{"formula": "BaPdZnSn2", "sg": "P4/nmm", "xc": "r2SCAN", "convex hull distance ΔE_hull [meV per atom]": 31, "cohesive energy (E_coh) [eV per atom]": 3.45, "Fermi-level density of states [per eV per atom]": 0.40, "bare Sommerfeld coefficient [mJ/(mol K²)]": 4.75, "ρ [g/cm3]": 7.27, "formation energy with SOC [eV per atom]": -0.623}
{"formula": "TiNiCo2", "sg": "No. 123", "xc": "PBEsol+DMFT", "γ [mJ/(mol K²)]": 19.140}
{"formula": "Li2Nb3O3", "sg": "Cm", "xc": "PET-MAD, harmonic, at constant volume, on a structure that the potential relaxed and DFT didn't", "lattice specific heat Cv at 298 K (harmonic phonons, ML potential) [J/(mol K)]": 159.2}
{"formula": "Fe3Si4", "sg": "No. 12", "xc": "r2SCAN", "convex hull distance ΔE_hull [meV per atom]": 200, "cohesive energy (E_coh) [eV per atom]": 4.75, "Fermi-level density of states [per eV per atom]": 0.31, "bare Sommerfeld coefficient [mJ/(mol K²)]": 5.11, "ρ [g/cm3]": 5.06}
{"formula": "Sm(OH)2Cl", "sg": "No. 62", "xc": "r2SCAN", "vibrational entropy at 50 K [J/(mol K)]": 9.6, "vibrational entropy at 100 K [J/(mol K)]": 31.8, "vibrational entropy at 200 K [J/(mol K)]": 76.2, "vibrational entropy at 298 K [J/(mol K)]": 112.8, "vibrational entropy at 600 K [J/(mol K)]": 192.0, "vibrational entropy at 1000 K [J/(mol K)]": 256.8}
{"formula": "Ba2Ga4AlGe3", "sg": "P-4m2", "xc": "r2SCAN", "convex hull distance ΔE_hull [meV per atom]": 102, "cohesive energy (E_coh) [eV per atom]": 3.46, "Fermi-level density of states [per eV per atom]": 0.32, "bare Sommerfeld coefficient [mJ/(mol K²)]": 7.5, "ρ [g/cm3]": 5.77}
{"formula": "Sr2Ti2Bi2OF2", "sg": "No. 139", "xc": "PBEsol+DMFT", "γ [mJ/(mol K²)]": 14.895}
{"formula": "Nb3Mo2Ru", "sg": "P4/mmm", "xc": "PBEsol+DMFT", "γ [mJ/(mol K²)]": 12.912}